TlAcTe2 (Fm-3m) by r²SCAN+rVV10 => unit cell volume 531.5 Å³, number of atoms in the cell 16
trigonal Cd₃HgSe₃Te (P3m1) by DFT (r2SCAN) => volume of the unit cell 244.0 Å³, number of formula units Z 1, volume per atom 30.50 Å³